Computed values

- P3̄m1 MgBr₂(0001) with a Fm3̄m Co₂MnSi(111) overlayer: r2SCAN+rVV10 shortest interatomic distance across the interface 3.78 Å